DFT results

Q: What does the RPA on formation and cohesion (on r2SCAN's orbitals) give for tetragonal LiAlGeS₄ [I4̄, no. 82]?
A: The formation energy E_f at the RPA level is -1.05 eV per atom and the cohesive energy in the random-phase approximation is 3.83 eV per atom.